Simulation summary

## AuRhS2 (R-3m)
MACE-MPA-0 (machine-learned potential) results
cell volume (hexagonal axes): 236.1 Å³
number of formula units Z: 3

## HfZrPt2S6Se2 (Cm)
PET-OMAD-S+D3(BJ) (machine-learned potential) results
volume of the conventional unit cell (24 atoms): 456.1 Å³

## double perovskite Ca2AlNbO6
r2SCAN+D3 results
unit-cell volume: 219.0 Å³
number of atoms in the cell: 20

## LiMnCu2F7 (lithium manganese copper fluoride) (P-1)
PBE+U results
unit-cell volume (22 atoms): 280.7 Å³